Calculated properties

At the r²SCAN level, Sr2Pt4In3 in Cmce shows a mean Bader basin volume V<sub>Bader</sub> of Sr of 17.9 Å³, a mean Bader basin volume V<sub>Bader</sub> of Pt of 25.6 Å³ and a mean Bader basin volume V<sub>Bader</sub> of In of 18.7 Å³.

According to r²SCAN, KAm<sub>2</sub>F<sub>8</sub> in C2/m has a mean Bader basin volume V<sub>Bader</sub> of K of 19.7 Å³, a mean Bader basin volume V<sub>Bader</sub> of Am of 15.6 Å³ and a mean Bader basin volume V<sub>Bader</sub> of F of 14.4 Å³.

According to r²SCAN+U, spinel CoCr2O4 in Fd-3m has a mean Bader basin volume V<sub>Bader</sub> of Co of 11.2 Å³, a mean Bader basin volume V<sub>Bader</sub> of Cr of 7.6 Å³ and a mean Bader basin volume V<sub>Bader</sub> of O of 11.6 Å³.

At the r²SCAN level, CrMnNiGa in F-43m shows a mean Bader basin volume V<sub>Bader</sub> of Cr of 11.9 Å³, a mean Bader basin volume V<sub>Bader</sub> of Mn of 11.8 Å³, a mean Bader basin volume V<sub>Bader</sub> of Ni of 13.5 Å³ and a mean Bader basin volume V<sub>Bader</sub> of Ga of 14.0 Å³.

According to r²SCAN, TiNbIn in P6<sub>3</sub>/mmc has a mean Bader basin volume V<sub>Bader</sub> of Ti of 12.2 Å³, a mean Bader basin volume V<sub>Bader</sub> of Nb of 19.7 Å³ and a mean Bader basin volume V<sub>Bader</sub> of In of 23.5 Å³.

At the r²SCAN level, La<sub>5</sub>MgCu<sub>4</sub> in P4/mmm shows a mean Bader basin volume V<sub>Bader</sub> of La of 25.7 Å³, a mean Bader basin volume V<sub>Bader</sub> of Mg of 29.2 Å³ and a mean Bader basin volume V<sub>Bader</sub> of Cu of 24.9 Å³.

At the r²SCAN+rVV10 level, Cs<sub>2</sub>Ag<sub>2</sub>TiTe<sub>4</sub> in C222 shows a mean Bader basin volume V<sub>Bader</sub> of Cs of 38.5 Å³, a mean Bader basin volume V<sub>Bader</sub> of Ag of 24.4 Å³, a mean Bader basin volume V<sub>Bader</sub> of Ti of 12.2 Å³ and a mean Bader basin volume V<sub>Bader</sub> of Te of 44.6 Å³.

At the r²SCAN level, Ru6ZnAl5 in Immm shows a mean Bader basin volume V<sub>Bader</sub> of Ru of 20.6 Å³, a mean Bader basin volume V<sub>Bader</sub> of Zn of 10.4 Å³ and a mean Bader basin volume V<sub>Bader</sub> of Al of 5.0 Å³.

According to r²SCAN, Y<sub>2</sub>FeC<sub>4</sub> in Ibam has a mean Bader basin volume V<sub>Bader</sub> of Y of 13.7 Å³, a mean Bader basin volume V<sub>Bader</sub> of Fe of 11.5 Å³ and a mean Bader basin volume V<sub>Bader</sub> of C of 12.8 Å³.

According to r²SCAN, TiMoP in P-62m has a mean Bader basin volume V<sub>Bader</sub> of Ti of 9.8 Å³, a mean Bader basin volume V<sub>Bader</sub> of Mo of 16.0 Å³ and a mean Bader basin volume V<sub>Bader</sub> of P of 17.0 Å³.

At the r²SCAN+rVV10 level, C<sub>8</sub>H<sub>4</sub>N<sub>4</sub>O<sub>2</sub>Pb in C222<sub>1</sub> shows a mean Bader basin volume V<sub>Bader</sub> of Pb of 25.0 Å³, a mean Bader basin volume V<sub>Bader</sub> of C of 10.0 Å³, a mean Bader basin volume V<sub>Bader</sub> of O of 14.2 Å³, a mean Bader basin volume V<sub>Bader</sub> of N of 13.5 Å³ and a mean Bader basin volume V<sub>Bader</sub> of H of 6.4 Å³.

At the r²SCAN level, B1 silver bromide shows a mean Bader basin volume V<sub>Bader</sub> of Ag of 20.1 Å³ and a mean Bader basin volume V<sub>Bader</sub> of Br of 28.3 Å³.

According to r²SCAN, TaNiIr in C2/m has a mean Bader basin volume V<sub>Bader</sub> of Ta of 12.2 Å³, a mean Bader basin volume V<sub>Bader</sub> of Ni of 11.8 Å³ and a mean Bader basin volume V<sub>Bader</sub> of Ir of 18.8 Å³.

At the r²SCAN+rVV10 level, Ag4SbTe4 in C2/m shows a mean Bader basin volume V<sub>Bader</sub> of Ag of 22.3 Å³, a mean Bader basin volume V<sub>Bader</sub> of Sb of 25.1 Å³ and a mean Bader basin volume V<sub>Bader</sub> of Te of 32.7 Å³.

At the r²SCAN+U level, Ce2O3 in P-3m1 shows a mean Bader basin volume V<sub>Bader</sub> of Ce of 18.1 Å³ and a mean Bader basin volume V<sub>Bader</sub> of O of 14.4 Å³.

According to r²SCAN, Ag<sub>5</sub>In<sub>2</sub> in C2/c has a mean Bader basin volume V<sub>Bader</sub> of Ag of 18.5 Å³ and a mean Bader basin volume V<sub>Bader</sub> of In of 19.7 Å³.

According to r²SCAN, RaEuTa<sub>2</sub>O<sub>7</sub> in Immm has a mean Bader basin volume V<sub>Bader</sub> of Ra of 28.6 Å³, a mean Bader basin volume V<sub>Bader</sub> of Eu of 16.2 Å³, a mean Bader basin volume V<sub>Bader</sub> of Ta of 9.2 Å³ and a mean Bader basin volume V<sub>Bader</sub> of O of 14.1 Å³.

According to r²SCAN, Ba<sub>3</sub>SrNb<sub>2</sub>O<sub>9</sub> in P6<sub>3</sub>/mmc has a mean Bader basin volume V<sub>Bader</sub> of Ba of 25.0 Å³, a mean Bader basin volume V<sub>Bader</sub> of Sr of 16.4 Å³, a mean Bader basin volume V<sub>Bader</sub> of Nb of 9.1 Å³ and a mean Bader basin volume V<sub>Bader</sub> of O of 15.5 Å³.

At the r²SCAN level, KCu2NbS4 in Ama2 shows a mean Bader basin volume V<sub>Bader</sub> of K of 23.6 Å³, a mean Bader basin volume V<sub>Bader</sub> of Cu of 13.7 Å³, a mean Bader basin volume V<sub>Bader</sub> of Nb of 13.7 Å³ and a mean Bader basin volume V<sub>Bader</sub> of S of 31.0 Å³.

According to r²SCAN, BaMg<sub>5</sub>Ag<sub>2</sub> in Immm has a mean Bader basin volume V<sub>Bader</sub> of Ba of 30.9 Å³, a mean Bader basin volume V<sub>Bader</sub> of Mg of 14.3 Å³ and a mean Bader basin volume V<sub>Bader</sub> of Ag of 51.3 Å³.

According to r²SCAN, RhGa<sub>2</sub> in Pnma has a mean Bader basin volume V<sub>Bader</sub> of Rh of 18.0 Å³ and a mean Bader basin volume V<sub>Bader</sub> of Ga of 13.4 Å³.

At the r²SCAN+U level, K3MgV2F9 in P-3m1 shows a mean Bader basin volume V<sub>Bader</sub> of K of 17.9 Å³, a mean Bader basin volume V<sub>Bader</sub> of Mg of 4.4 Å³, a mean Bader basin volume V<sub>Bader</sub> of V of 9.9 Å³ and a mean Bader basin volume V<sub>Bader</sub> of F of 14.0 Å³.

According to r²SCAN, Hf<sub>2</sub>Cu<sub>3</sub>Ag in P4mm has a mean Bader basin volume V<sub>Bader</sub> of Hf of 14.6 Å³, a mean Bader basin volume V<sub>Bader</sub> of Cu of 15.4 Å³ and a mean Bader basin volume V<sub>Bader</sub> of Ag of 19.2 Å³.

According to r²SCAN+rVV10, Cd<sub>2</sub>GeCl<sub>6</sub> in P-31m has a mean Bader basin volume V<sub>Bader</sub> of Cd of 15.8 Å³, a mean Bader basin volume V<sub>Bader</sub> of Ge of 16.4 Å³ and a mean Bader basin volume V<sub>Bader</sub> of Cl of 29.3 Å³.

At the r²SCAN level, Mg<sub>4</sub>AuGe in P4/mmm shows a mean Bader basin volume V<sub>Bader</sub> of Mg of 7.6 Å³, a mean Bader basin volume V<sub>Bader</sub> of Au of 51.1 Å³ and a mean Bader basin volume V<sub>Bader</sub> of Ge of 48.7 Å³.

At the r²SCAN level, Zn7In in Fm-3m shows a mean Bader basin volume V<sub>Bader</sub> of Zn of 15.4 Å³ and a mean Bader basin volume V<sub>Bader</sub> of In of 18.8 Å³.

According to r²SCAN+rVV10, Zr<sub>3</sub>NbTe<sub>8</sub> in R-3m has a mean Bader basin volume V<sub>Bader</sub> of Zr of 14.9 Å³, a mean Bader basin volume V<sub>Bader</sub> of Nb of 16.0 Å³ and a mean Bader basin volume V<sub>Bader</sub> of Te of 38.4 Å³.

At the r²SCAN+U level, orthorhombic lutetium manganite shows a mean Bader basin volume V<sub>Bader</sub> of Lu of 11.5 Å³, a mean Bader basin volume V<sub>Bader</sub> of Mn of 7.7 Å³ and a mean Bader basin volume V<sub>Bader</sub> of O of 12.0 Å³.

At the r²SCAN level, TiFeRhPt in I-4m2 shows a mean Bader basin volume V<sub>Bader</sub> of Ti of 9.0 Å³, a mean Bader basin volume V<sub>Bader</sub> of Fe of 11.2 Å³, a mean Bader basin volume V<sub>Bader</sub> of Rh of 16.9 Å³ and a mean Bader basin volume V<sub>Bader</sub> of Pt of 19.6 Å³.

At the r²SCAN level, MgRuPtGa in F-43m shows a mean Bader basin volume V<sub>Bader</sub> of Mg of 4.7 Å³, a mean Bader basin volume V<sub>Bader</sub> of Ru of 18.7 Å³, a mean Bader basin volume V<sub>Bader</sub> of Pt of 22.0 Å³ and a mean Bader basin volume V<sub>Bader</sub> of Ga of 11.5 Å³.

At the r²SCAN+rVV10 level, Ca<sub>2</sub>SnS<sub>4</sub> in Ama2 shows a mean Bader basin volume V<sub>Bader</sub> of Ca of 14.2 Å³, a mean Bader basin volume V<sub>Bader</sub> of Sn of 16.6 Å³ and a mean Bader basin volume V<sub>Bader</sub> of S of 31.0 Å³.

According to r²SCAN, RbAu(N3)4 in C2/c has a mean Bader basin volume V<sub>Bader</sub> of Rb of 26.9 Å³, a mean Bader basin volume V<sub>Bader</sub> of Au of 21.9 Å³ and a mean Bader basin volume V<sub>Bader</sub> of N of 14.7 Å³.